* Ge3Si3N8 (Pm, no. 6): PBEsol unit cell volume 159.5 Å³, number of formula units Z 1, volume per atom 11.39 Å³
* RbNaZnTe2 (C2/c, no. 15): r2SCAN+rVV10 unit cell volume 692.8 Å³, number of atoms in the cell 20
* Pd2ScO4 (I4_1/a, no. 88): r2SCAN unit cell volume 303.8 Å³, number of atoms in the cell 28, volume per atom 10.85 Å³
* GeBi2Sb2Se7 (P-3m1, no. 164): rev-vdW-DF2 volume of the unit cell (12 atoms) 324.4 Å³
* PtAlSn (F-43m, no. 216): r2SCAN unit cell volume 234.5 Å³, number of formula units Z 4
* TaTiCo4Al2 (P4/mmm, no. 123): SevenNet-l3i5 (machine-learned potential) cell volume V (Z = 1) 102.5 Å³, volume per atom 12.81 Å³
* inyoite (CaB3O3(OH)5·4H2O): PBE0 unit cell volume (116 atoms) 995.3 Å³
* MgHfO3 (R-3, no. 148): r2SCAN unit cell volume (hexagonal axes) 343.8 Å³, number of atoms in the cell 30
* AgCuGa2Se4 (I-4, no. 82): r2SCAN+D3(BJ) cell volume V (16 atoms) 366.8 Å³
* TaN (P-62m, no. 189): r2SCAN cell volume 68.17 Å³, number of atoms in the cell 6
* Rh2Pt5Cu2 (C2/m, no. 12): r2SCAN unit cell volume 255.8 Å³, number of formula units Z 2
* Mg3BeSi2O8 (R3, no. 146): r2SCAN unit cell volume (hexagonal axes, Z = 9) 1423 Å³, volume per atom 11.29 Å³
* scheelite-type LaAsO4: r2SCAN unit cell volume (Z = 4) 319.9 Å³
* sinoite (Si2N2O): MACE-MPA-0 (machine-learned potential) volume of the conventional unit cell (20 atoms) 243.9 Å³
* UPb (Pm-3m, no. 221): rVV10 unit cell volume 57.55 Å³, number of formula units Z 1
* LuB6 (Pm-3m, no. 221): r2SCAN volume of the unit cell 67.27 Å³, number of formula units Z 1
* In5GaPSb2As3 (Cm, no. 8): WC unit cell volume 701.1 Å³, number of formula units Z 2, volume per atom 29.21 Å³
* Mn3Co2Ni7 (P2/m, no. 10): MEAM (force field) unit-cell volume 135.2 Å³, number of atoms in the cell 12
* La2NiCdSb4 (P-4m2, no. 115): PET-OMat-S (machine-learned potential) unit cell volume (8 atoms) 209.5 Å³, volume per atom 26.19 Å³
* Mg3Rh2Cu (Cmmm, no. 65): r2SCAN+rVV10 cell volume (Z = 2) 175.5 Å³, volume per atom 14.63 Å³
* MgHg2Se2S (Cmc2_1, no. 36): r2SCAN+rVV10 volume of the conventional unit cell 640.8 Å³, number of atoms in the cell 24, volume per atom 26.70 Å³
* Tl2BaNb2O7 (C2/m, no. 12): r2SCAN+rVV10 volume of the conventional unit cell 365.8 Å³, number of atoms in the cell 24
* CsKZnSiTe4 (I222, no. 23): r2SCAN unit cell volume 561.1 Å³, number of atoms in the cell 16
* Li3CuS8 (P21212): r2SCAN cell volume 412.3 Å³, number of formula units Z 2